Calculated properties

Crystal, Symmetry, Method, Result
tetragonal Mg2HgBN3, I4/mmm, r²SCAN, cell volume (28 atoms) 340.2 Å³
rhombohedral Sc3MgAu4, R-3m, r²SCAN, cell volume V (hexagonal axes) 455.5 Å³; number of formula units Z 3; volume per atom 18.98 Å³
LaCoHf2N4, Cmcm, r²SCAN, cell volume V (32 atoms) 402.9 Å³; volume per atom 12.59 Å³
monoclinic WMo, P2/m, PBEsol, unit cell volume 93.24 Å³; number of formula units Z 3
ScMo3C4, P-3m1, PBE, volume of the conventional unit cell (8 atoms) 85.68 Å³
tetragonal CeCrN2H, P4/mmm, r²SCAN, unit-cell volume 51.50 Å³; number of atoms in the cell 5
monoclinic InPbBi, Cm, HSE06, unit-cell volume 369.2 Å³; number of formula units Z 4
CsKNb2O6, R3m, r²SCAN, unit cell volume (hexagonal axes) 424.2 Å³; number of atoms in the cell 30; volume per atom 14.14 Å³
Li4SrAs2, R-3m, PBE, unit-cell volume (hexagonal axes) 406.4 Å³; number of atoms in the cell 21
Pb5STe4, R3m, HSE06, cell volume (hexagonal axes) 1311 Å³; number of formula units Z 3; volume per atom 43.70 Å³
rhombohedral ruthenium monosilicide, R-3m, PW91, "conventional cell volume (hexagonal axes, Z = 3) 76.19 Å³; volume per atom 12.70 Å³"
trigonal YGa2N3, P-3m1, PET-MAD-S 1.6 (machine-learned potential), cell volume 66.28 Å³; number of formula units Z 1